Computed values

* palladium(II) selenide (PdSe) (space group F4̄3m): PBEsol unit cell volume 176.3 Å³, number of formula units Z 4, volume per atom 22.04 Å³